DFT results

formula & space group & method & result \\
\hline
chalcopyrite silver aluminium selenide & - & r²SCAN & cell volume V 393.8 Å³; number of formula units Z 4; volume per atom 24.62 Å³ \\
Ti2InN & R3m & PET-MAD-S 1.6 (machine-learned potential) & cell volume V (hexagonal axes, Z = 3) 172.9 Å³ \\
RbMnCrS₂ & I4̄m2, tetragonal & r²SCAN & cell volume V 222.2 Å³; number of atoms in the cell 10; volume per atom 22.22 Å³ \\
RbMo₃Se₃ & P6₃/m, hexagonal & GGA-PBEsol & cell volume V (Z = 2) 332.5 Å³ \\
Pb₂HfTiO₆ & P4mm, tetragonal & SevenNet-0 (machine-learned potential) & cell volume V 138.8 Å³; number of formula units Z 1 \\
TiMo2Sb & Ama2 & PET-OMat-S (machine-learned potential) & cell volume V (Z = 4) 268.3 Å³ \\
lutetium orthovanadate & Cmcm, orthorhombic & r²SCAN & cell volume V (Z = 4) 343.0 Å³ \\
Pb₃Sn₃S₄Se₂ & C2/m, monoclinic & r²SCAN & cell volume V 637.4 Å³; number of atoms in the cell 24 \\
Ca₂BC₂N₂(CN) & P1, triclinic & r²SCAN & cell volume V (Z = 2) 288.2 Å³; volume per atom 16.01 Å³ \\
Au3In & Pmmn & GGA-PBEsol & cell volume V (Z = 2) 143.2 Å³ \\
SrMg₂Bi₂ & I4/mmm, tetragonal & SCAN & cell volume V 305.9 Å³; number of atoms in the cell 10 \\
zinc diiodide & P3̄m1, trigonal & rVV10 & cell volume V 98.10 Å³; number of formula units Z 1 \\